Simulation summary

Task: estimate the r2SCAN result for Sc5ZrRu4 (space group P4/mmm).
Answer: energy above the convex hull 117 meV per atom, cohesive energy 5.57 eV per atom, total density of states (TDOS) at E_F 0.68 per eV per atom, band-structure Sommerfeld coefficient γ_band 16.1 mJ/(mol K²) and calculated density 6.67 g/cm³

Q: What does r2SCAN give for BaGe₂NiSn (space group I4mm)?
A: The energy above the convex hull is 76 meV per atom, the cohesive energy is 3.97 eV per atom, the total density of states (TDOS) at E_F is 0.39 per eV per atom, the band-structure Sommerfeld coefficient γ_band is 4.60 mJ/(mol K²), the calculated density is 6.91 g/cm³ and the formation enthalpy with spin-orbit coupling is -0.428 eV per atom.

Task: estimate the r2SCAN result for CrGa₁₂La₄ (space group Im3̄m).
Answer: energy above the convex hull 101 meV per atom, cohesive energy 3.68 eV per atom, total density of states (TDOS) at E_F 0.40 per eV per atom, band-structure Sommerfeld coefficient γ_band 16.0 mJ/(mol K²) and calculated density 6.68 g/cm³

Task: estimate the r2SCAN result for PdSc₂Si₃ (space group Fmmm).
Answer: energy above the convex hull 40 meV per atom, cohesive energy 5.16 eV per atom, total density of states (TDOS) at E_F 0.45 per eV per atom, band-structure Sommerfeld coefficient γ_band 6.42 mJ/(mol K²) and calculated density 4.51 g/cm³

Task: estimate the r2SCAN result for Au₂MgSr₂Zn (space group Ibam).
Answer: energy above the convex hull 30 meV per atom, cohesive energy 2.87 eV per atom, total density of states (TDOS) at E_F 0.61 per eV per atom, band-structure Sommerfeld coefficient γ_band 8.70 mJ/(mol K²), calculated density 7.14 g/cm³ and formation enthalpy with spin-orbit coupling -0.610 eV per atom

Q: What does r2SCAN give for Sr3Au4Sn7 (space group C2/m)?
A: The energy above the convex hull is 27 meV per atom, the cohesive energy is 3.52 eV per atom, the total density of states (TDOS) at E_F is 0.36 per eV per atom, the band-structure Sommerfeld coefficient γ_band is 11.8 mJ/(mol K²), the calculated density is 8.68 g/cm³ and the formation enthalpy with spin-orbit coupling is -0.538 eV per atom.

Q: What does r2SCAN give for cubic double perovskite Ba₂CaO₆Re?
A: The energy above the convex hull is 0.0 meV per atom, the cohesive energy is 5.85 eV per atom, the total density of states (TDOS) at E_F is 0.35 per eV per atom, the band-structure Sommerfeld coefficient γ_band is 8.2 mJ/(mol K²), the calculated density is 6.75 g/cm³ and the formation enthalpy with spin-orbit coupling is -2.777 eV per atom.

Q: What does r2SCAN give for Dy4RhIn (space group F-43m)?
A: The energy above the convex hull is 0.0 meV per atom, the total density of states (TDOS) at E_F is 0.51 per eV per atom, the band-structure Sommerfeld coefficient γ_band is 7.20 mJ/(mol K²) and the calculated density is 9.21 g/cm³.